Simulation summary

Compound; Symmetry; Method; Real dielectric function ε1(633 nm); Imaginary part of the relative permittivity at 633 nm
PtLa; Cmcm, No. 63; DFT-r2SCAN; 6.1; 12
RhCaB4; Cmmm, No. 65; DFT-r2SCAN; 9.6; 14
Sc5Ge2Bi2; Cmce; DFT-r2SCAN; 6.2; 16
Pd2IrHf; P4/mmm, No. 123; DFT-r2SCAN; 19; 22
Al6CoSi2; P-62m, No. 189; DFT-r2SCAN; 8.2; 43
Mo2C; P-3m1; DFT-r2SCAN; -2.4; 28
ordered Ba0.5Ca0.5Si; Pmc2_1, No. 26; DFT-r2SCAN; 9.6; 14
LaRu2P2; I4/mmm; DFT-r2SCAN; 7.0; 14
AuAgTl2Te2; P-6m2, No. 187; r2SCAN+rVV10; 18; 8.4
Mn2C; Pnnm, No. 58; DFT-r2SCAN; 4.5; 18
Ru2GdSi2; I4/mmm, No. 139; DFT-r2SCAN; 4.8; 16
PtNiO2; R-3m, No. 166; r2SCAN+U; -3.7; 5.7